DFT results

Task: estimate the r²SCAN+rVV10 result for CuSc$_{2}$O$_{3}$(TeO$_{3}$) (Pbca, #61).
Answer: volume of the conventional unit cell 984.0 Å³ and number of atoms in the cell 80

Task: estimate the HSE06 result for CaSn$_{2}$Pb$_{2}$S$_{5}$ (Imm2, #44).
Answer: volume of the conventional unit cell (20 atoms) 505.7 Å³

Q: What does TPSS give for NaLiTe (P4$_{2}$/mmc, #131)?
A: The volume of the conventional unit cell is 171.3 Å³ and the number of atoms in the cell is 6.

Q: What does PBE+U give for Ba$_{2}$Pr$_{2}$Co$_{4}$O$_{11}$ (I4/mmm, #139)?
A: The volume of the conventional unit cell is 487.5 Å³, the number of formula units Z is 2 and the volume per atom is 12.83 Å³.

Task: estimate the r2SCAN result for K$_{2}$RhF$_{6}$ (P$\bar{3}$m1, #164).
Answer: volume of the conventional unit cell (9 atoms) 130.4 Å³

Q: What does r²SCAN+D3(BJ) give for CSe$_{2}$ (P4$_{2}$/mnm, #136)?
A: The volume of the conventional unit cell is 184.5 Å³, the number of formula units Z is 2 and the volume per atom is 30.75 Å³.

Q: What does r2SCAN give for WMo$_{3}$ (Immm, #71)?
A: The volume of the conventional unit cell is 125.7 Å³ and the number of formula units Z is 2.

Task: estimate the HISS result for La$_{2}$Co$_{2}$Al (Immm, #71).
Answer: volume of the conventional unit cell (10 atoms) 206.0 Å³ and volume per atom 20.60 Å³